K2CdPu3O12 [P-1] / r2SCAN+U / unit cell volume: 301.5 Å³ / number of formula units Z: 1 / volume per atom: 16.75 Å³
ordered Al0.25Ga0.75O [C2] / HSE06 / volume of the conventional unit cell: 212.9 Å³ / number of atoms in the cell: 16
In3GaP3Bi [Cm] / r2SCAN / unit-cell volume: 431.5 Å³ / number of formula units Z: 2
chalcopyrite AgInSe2 [I-42d] / r2SCAN / unit-cell volume (Z = 4): 448.8 Å³
PtTa2S2Se4 [P3m1] / r2SCAN+D3(BJ) / volume of the conventional unit cell (9 atoms): 194.8 Å³
Ca4GeTe3S2 [P1] / r2SCAN / conventional cell volume (10 atoms): 285.8 Å³
MgZn3O4 [Cm] / r2SCAN / unit-cell volume (16 atoms): 189.0 Å³
MnGe2 [I4/mcm] / r2SCAN / volume of the conventional unit cell: 182.4 Å³ / number of formula units Z: 4